Crystal & Symmetry & Method & Result \\
\hline
InAl2AsBi2 & P3m1 & DFT-LDA & unit cell volume 177.9 Å³; number of formula units Z 1 \\
MgZr6Zn & P4/mmm & r2SCAN meta-GGA & conventional cell volume 171.8 Å³; number of atoms in the cell 8 \\
Hf5Ni3 & #123 & r2SCAN meta-GGA & cell volume 138.9 Å³; number of formula units Z 1; volume per atom 17.36 Å³ \\
GeSi3O8 & P-4m2 & rigid-ion Morse (force field) & unit cell volume 215.1 Å³; number of formula units Z 1 \\
AuIn3As2Te2 & #115 & r2SCAN+SOC & unit cell volume (8 atoms) 246.7 Å³; volume per atom 30.84 Å³ \\
Rb2SeCl4Br2 & #139 & r2SCAN meta-GGA & volume of the conventional unit cell 543.3 Å³; number of atoms in the cell 18 \\
GaBP2 & #156 & PBEsol+D3 & cell volume V 62.52 Å³; number of formula units Z 1 \\
VW2Si6 & #12 & DFT (PBEsol) & unit cell volume 235.7 Å³; number of formula units Z 2 \\
Ta2TiC3 & P-3m1 & CHGNet 0.3.0 (machine-learned potential) & volume of the conventional unit cell 65.64 Å³; number of atoms in the cell 6; volume per atom 10.94 Å³ \\
Nb3Co2Si & #227 & r2SCAN meta-GGA & cell volume V 1383 Å³; number of atoms in the cell 96 \\
Sr2AuSb & #225 & PET-OMat-S (machine-learned potential) & unit cell volume 498.2 Å³; number of atoms in the cell 16 \\
MgSc2Cd & #225 & HSE06 hybrid DFT & volume of the unit cell 359.5 Å³; number of formula units Z 4 \\
Cs6NiSi2S8 & #2 & r2SCAN+rVV10 & unit cell volume (17 atoms) 556.2 Å³ \\
Ca3Zr2As3 & #139 & r2SCAN meta-GGA & unit-cell volume 404.0 Å³; number of atoms in the cell 16 \\
Mo3BN5 & #2 & r2SCAN meta-GGA & unit cell volume 837.4 Å³; number of atoms in the cell 72; volume per atom 11.63 Å³ \\
C4H4N2O3 & P-1 & CHGNet 0.3.0+D3(BJ) (machine-learned potential) & cell volume 225.0 Å³; number of formula units Z 2 \\
MgSn2Zn9O12 & #157 & MACE-MPA-0 (machine-learned potential) & unit cell volume (24 atoms) 320.0 Å³ \\
Ti5NbC3N3 & Cm & GFN1-xTB (tight binding) & cell volume V 216.2 Å³; number of atoms in the cell 24 \\
ScHF & F-43m & DFT-LDA & unit-cell volume (Z = 4) 121.7 Å³ \\
AcNi2Ge2 & C2/c & r2SCAN meta-GGA & cell volume V (Z = 4) 373.6 Å³ \\
HfSnS2Te2 & P-3m1 & optB88-vdW & unit-cell volume (6 atoms) 160.5 Å³ \\
WMoO6 & #25 & LDA+U & volume of the unit cell 108.3 Å³; number of formula units Z 1 \\
RhNiPb4 & #97 & r2SCAN meta-GGA & unit cell volume 262.3 Å³; number of formula units Z 2; volume per atom 21.86 Å³ \\
FeNi3 & Pmmm & DFT-LDA & cell volume V (4 atoms) 40.86 Å³ \\
TaAlCu4 & #216 & MACE-MPA-0 (machine-learned potential) & unit cell volume 312.2 Å³; number of formula units Z 4 \\
Na2TbMoO4(PO4) & #73 & r2SCAN meta-GGA & unit cell volume 1502 Å³; number of formula units Z 8 \\
Heusler LiPd2Ge & Fm-3m & DFT (PBE) & cell volume V (Z = 4) 224.8 Å³ \\
CrRh2Sn & #139 & MS0 & unit cell volume 118.6 Å³; number of atoms in the cell 8 \\
Ac2AsN & #11 & r2SCAN meta-GGA & cell volume V 224.2 Å³; number of atoms in the cell 8 \\
KAlPo2 & #140 & r2SCAN+rVV10 & unit cell volume (Z = 4) 545.3 Å³ \\
CaPdBi2O6 & R3 & BEEF-vdW & unit cell volume (hexagonal axes, Z = 3) 442.6 Å³ \\
zinc blende GaN & #216 & GFN1-xTB (tight binding) & unit cell volume 103.3 Å³; number of formula units Z 4 \\